Simulation summary

With r2SCAN+U, we obtain for hexagonal CFKMnO3 (space group #188) a magnetic moment per formula unit of 0.00 μB. With r2SCAN, we obtain for trigonal HfLuNbO6 (space group #149) a total magnetic moment of 0.00 μB/formula unit.